Cu3PSe3S (space group Cm), at 300 K by r2SCAN => intragrain lattice thermal conductivity along a for a grain size of 100 nm 1.5 W/m·K, b-axis lattice thermal conductivity of a single 100 nm grain 1.4 W/m·K, lattice thermal conductivity along the c axis within a single 100 nm grain 1.5 W/m·K